Computed values

1. monoclinic GeS2O6 in P21/c, Ge_i center: r²SCAN with HSE06 band edges (remark: further charges may be stable) transition level above valence band (+3/+2) 0.21 eV, transition level below conduction band (+3/+2) 4.86 eV, transition level above valence band (+2/0) 3.15 eV, transition level below conduction band (+2/0) 1.92 eV
2. M'-LuTaO4 in P2/c, interstitial H: DFT-HSE06 transition level above valence band (+1/-1) 4.19 eV, transition level below conduction band (+1/-1) 1.57 eV
3. orthorhombic AlCa3P3 in Pnma, O_P center, direct coordinates 0.1 0.25 0.88, Wyckoff symbol 4c: r²SCAN with HSE06 band edges transition level above valence band (+1/0) 1.54 eV, transition level below conduction band (+1/0) 0.02 eV
4. 2H-MoS2 in P63/mmc, C on S's site next to Ta on Mo's site: DFT-r2SCAN transition level above valence band (-1/-2) 0.89 eV
5. I-copper tungsten sulfide, S_i center: DD-RSH-CAM transition level above valence band (+1/0) 0.51 eV, transition level below conduction band (+1/0) 2.29 eV, transition level above valence band (0/-1) 2.61 eV, transition level below conduction band (0/-1) 0.19 eV
6. tetragonal ordered Ga0.5Al0.5P in I-42d, V_Ga center: r²SCAN with HSE06 band edges (remark: further charges may be stable) transition level above valence band (+3/+1) 0.56 eV, transition level below conduction band (+3/+1) 1.72 eV, transition level above valence band (+1/-1) 1.03 eV, transition level below conduction band (+1/-1) 1.25 eV, transition level above valence band (-2/-3) 1.70 eV, transition level below conduction band (-2/-3) 0.59 eV
7. stibioclaudetite (SbAsO3) in P21/c, Se on As's site: DD-RSH-CAM transition level above valence band (+1/-1) 3.34 eV, transition level below conduction band (+1/-1) 2.04 eV, transition level above valence band (-1/-3) 4.20 eV, transition level below conduction band (-1/-3) 1.18 eV
8. β-magnesium molybdate in C2/m, Tb_Mg center, 4i Wyckoff site with reduced coordinates (0.2, 0, 0.36): DFT-HSE06 (remark: further charges may be stable; 4f levels left out) transition level above valence band (+1/0) 4.38 eV, transition level below conduction band (+1/0) 0.82 eV